Simulation summary

formula	space group	theory	root mean square displacement (RMSD) of Sr along the crystallographic a axis at 298 K [Å]	root-mean-square displacement of strontium atoms along b at 298 K [Å]	√⟨u_c²⟩ of Sr at 298 K [Å]	root mean square displacement (RMSD) of Mn along the crystallographic a axis at 298 K [Å]	root-mean-square displacement of manganese atoms along b at 298 K [Å]	√⟨u_c²⟩ of Mn at 298 K [Å]
Mn2SrS4	Fdd2	r2SCAN	0.112	0.107	0.119	0.098	0.116	0.096